{"compound": "NaSb", "space_group": "P21/c", "method": "r2SCAN with spin–orbit coupling", "remark": "The undoped crystal's own electrons and holes change the coefficient by 10 μV/K or more up to 10¹⁸ per cm³ at 600 K and up to 10¹⁹ at 900 K, and the second set's often at heavier doping and lower temperature too. Those values, of which some even have their sign reversed, hang on the gap, and on giving electrons and holes the same relaxation time. r2SCAN usually makes a gap too narrow. HSE06 gives these bands a gap of 0.89 eV", "undoped Seebeck coefficient (600 K) [μV/K]": -237, "undoped Seebeck coefficient (900 K) [μV/K]": -166}
{"compound": "Bi4GeTe7", "space_group": "P-3m1", "method": "HSE06 with spin–orbit coupling", "undoped Seebeck coefficient (a, 300 K) [μV/K]": -26}
{"compound": "Ag2InAlSe4", "space_group": "I-4", "method": "HSE06 with spin–orbit coupling", "undoped Seebeck coefficient (a, 900 K) [μV/K]": -682, "undoped Seebeck coefficient (c, 900 K) [μV/K]": -672}
{"compound": "arsenopyrite-type RuSbS", "method": "HSE06 with spin–orbit coupling", "undoped Seebeck coefficient (900 K) [μV/K]": 411}
{"compound": "Ba2AuN", "space_group": "R-3m", "method": "HSE06 with spin–orbit coupling", "undoped Seebeck coefficient (600 K) [μV/K]": -316, "undoped Seebeck coefficient (900 K) [μV/K]": -245}
{"compound": "Mg4SnGe", "space_group": "R-3m", "method": "r2SCAN with spin–orbit coupling", "remark": "The undoped crystal's own electrons and holes change the coefficient by 10 μV/K or more up to 10¹⁹ per cm³ at 300 K, up to 10¹⁹ at 600 K and up to 10²⁰ at 900 K, and the second set's often at heavier doping and lower temperature too. Those values, of which some even have their sign reversed, hang on the gap, and on giving electrons and holes the same relaxation time. r2SCAN usually makes a gap too narrow. HSE06 gives these bands a gap of 0.13 eV", "undoped Seebeck coefficient (300 K) [μV/K]": -51, "undoped Seebeck coefficient (600 K) [μV/K]": -60, "undoped Seebeck coefficient (900 K) [μV/K]": -71}
{"compound": "Se2S", "space_group": "P1", "method": "r2SCAN with spin–orbit coupling", "remark": "The undoped crystal's own electrons and holes change the coefficient by 10 μV/K or more up to 10¹⁸ per cm³ at 900 K, and the second set's often at heavier doping and lower temperature too. Those values hang on the gap, and on giving electrons and holes the same relaxation time. r2SCAN usually makes a gap too narrow. HSE06 gives these bands a gap of 1.95 eV", "undoped Seebeck coefficient (best conducting, 900 K) [μV/K]": -677, "undoped Seebeck coefficient (second, 900 K) [μV/K]": -568, "undoped Seebeck coefficient (third, 900 K) [μV/K]": 273}
{"compound": "cubic double perovskite Ba2ZnUO6", "method": "r2SCAN with spin–orbit coupling", "undoped Seebeck coefficient (900 K) [μV/K]": 992}
{"compound": "Ga3AlSb4", "space_group": "P-43m", "method": "r2SCAN with spin–orbit coupling", "remark": "The undoped crystal's own electrons and holes change the coefficient by 10 μV/K or more up to 10¹⁸ per cm³ at 600 K and up to 10¹⁹ at 900 K, and the second set's often at heavier doping and lower temperature too. Those values, of which some even have their sign reversed, hang on the gap, and on giving electrons and holes the same relaxation time. r2SCAN usually makes a gap too narrow. HSE06 gives these bands a gap of 0.83 eV", "undoped Seebeck coefficient (300 K) [μV/K]": -308, "undoped Seebeck coefficient (600 K) [μV/K]": -198, "undoped Seebeck coefficient (900 K) [μV/K]": -156}
{"compound": "Zr3Ni4Sb2As2", "space_group": "I-42m", "method": "r2SCAN with spin–orbit coupling", "remark": "The undoped crystal's own electrons and holes change the coefficient by 10 μV/K or more up to 10¹⁸ per cm³ at 600 K and up to 10²⁰ at 900 K, and the second set's often at heavier doping and lower temperature too. Those values, of which some even have their sign reversed, hang on the gap, and on giving electrons and holes the same relaxation time. r2SCAN usually makes a gap too narrow. HSE06 gives these bands a gap of 0.75 eV", "undoped Seebeck coefficient (300 K) [μV/K]": -372, "undoped Seebeck coefficient (600 K) [μV/K]": -168, "undoped Seebeck coefficient (900 K) [μV/K]": -178}
{"compound": "RuPSe", "space_group": "P21/c", "method": "HSE06 with spin–orbit coupling", "undoped Seebeck coefficient (600 K) [μV/K]": 233, "undoped Seebeck coefficient (900 K) [μV/K]": 161}
{"compound": "FePSe", "space_group": "P21/c", "method": "r2SCAN with spin–orbit coupling", "remark": "The undoped crystal's own electrons and holes change the coefficient by 10 μV/K or more up to 10¹⁸ per cm³ at 300 K, up to 10²⁰ at 600 K and up to 10²⁰ at 900 K, and the second set's often at heavier doping and lower temperature too. Those values, of which some even have their sign reversed, hang on the gap, and on giving electrons and holes the same relaxation time. r2SCAN usually makes a gap too narrow. HSE06 gives these bands a gap of 0.94 eV", "undoped Seebeck coefficient (third, 300 K) [μV/K]": 128, "undoped Seebeck coefficient (third, 600 K) [μV/K]": 69, "undoped Seebeck coefficient (third, 900 K) [μV/K]": -54}
{"compound": "PrAuGe", "space_group": "P63mc", "method": "r2SCAN with spin–orbit coupling", "remark": "The undoped crystal's own electrons and holes change the coefficient by 10 μV/K or more up to 10²¹ per cm³ at 300 K, up to 10²¹ at 600 K and up to 10²¹ at 900 K, and the second set's often at heavier doping and lower temperature too. Those values, of which some even have their sign reversed, hang on the overlap, and on giving electrons and holes the same relaxation time. r2SCAN can close a real gap. In the DFT code and without spin-orbit coupling, HSE06 gives these bands no gap", "undoped Seebeck coefficient (a, 300 K) [μV/K]": -3, "undoped Seebeck coefficient (a, 600 K) [μV/K]": -3, "undoped Seebeck coefficient (a, 900 K) [μV/K]": 0, "undoped Seebeck coefficient (c, 300 K) [μV/K]": -27, "undoped Seebeck coefficient (c, 600 K) [μV/K]": -64, "undoped Seebeck coefficient (c, 900 K) [μV/K]": -90}
{"compound": "Ag2HgGeTeS3", "space_group": "Cm", "method": "r2SCAN with spin–orbit coupling", "remark": "The undoped crystal's own electrons and holes change the coefficient by 10 μV/K or more up to 10¹⁸ per cm³ at 300 K, up to 10¹⁹ at 600 K and up to 10²⁰ at 900 K, and the second set's often at heavier doping and lower temperature too. Those values, of which some even have their sign reversed, hang on the gap, and on giving electrons and holes the same relaxation time. r2SCAN usually makes a gap too narrow. HSE06 gives these bands a gap of 0.80 eV", "undoped Seebeck coefficient (300 K) [μV/K]": -287, "undoped Seebeck coefficient (600 K) [μV/K]": -136, "undoped Seebeck coefficient (900 K) [μV/K]": -100}